DFT results

At the DFT-PBE level, Cu3Au-type NbIr3 shows a volume of the unit cell (4 atoms) of 60.28 Å³ and a volume per atom of 15.07 Å³.

According to TPSS, SrCd2As2 (space group P-3m1) has a volume of the unit cell of 130.8 Å³ and a number of formula units Z of 1.

At the MACE-MPA-0 (machine-learned potential) level, ordered MoSi1.5Ge0.5 (space group Amm2) shows a volume of the unit cell of 167.7 Å³, a number of atoms in the cell of 12 and a volume per atom of 13.98 Å³.

According to r2SCAN+D3(BJ), diboron trisulfide (B2S3) (space group Cmc2_1) has a volume of the unit cell of 282.2 Å³ and a number of atoms in the cell of 20.

At the DFT-PBEsol level, Hg2Zn4SeTe5 (space group P3m1) shows a volume of the unit cell of 349.6 Å³, a number of atoms in the cell of 12 and a volume per atom of 29.13 Å³.

According to DFT-HSE06, TiMo2Al9 (space group Fmmm) has a volume of the unit cell (48 atoms) of 720.2 Å³ and a volume per atom of 15.00 Å³.

According to DFT-r2SCAN, YNi4Zn8 (space group I4/mmm) has a volume of the unit cell (26 atoms) of 356.7 Å³.

At the r2SCAN+rVV10 level, SrAuSnF7 (space group Ima2) shows a volume of the unit cell of 1771 Å³ and a number of atoms in the cell of 120.

At the r2SCAN+D3(BJ) level, HfMo2S6 (space group P-31m) shows a volume of the unit cell (9 atoms) of 169.5 Å³.

According to PET-OMat-S (machine-learned potential), CaFeC (space group P4/nmm) has a volume of the unit cell (Z = 2) of 98.22 Å³.

At the DFT-r2SCAN level, SrAg2GaSn (space group Imm2) shows a volume of the unit cell (10 atoms) of 235.3 Å³.

According to DFT-r2SCAN, Pt2Pd3Ge2Sn3 (space group P3m1) has a volume of the unit cell of 201.4 Å³ and a number of formula units Z of 1.

According to DFT-PBEsol, Cd4SSeTe2 (space group I-42m) has a volume of the unit cell of 481.5 Å³ and a number of formula units Z of 2.

At the DFT-HSE06 level, strontium selenide (SrSe) (space group P6_3/mmc) shows a volume of the unit cell of 124.8 Å³ and a number of formula units Z of 2.

According to r2SCAN+U, BaMnIrO6 (space group P312) has a volume of the unit cell of 130.1 Å³, a number of atoms in the cell of 9 and a volume per atom of 14.46 Å³.

At the DFT-r2SCAN level, Ti2V3C5 (space group R-3m) shows a volume of the unit cell (hexagonal axes, 30 atoms) of 280.8 Å³.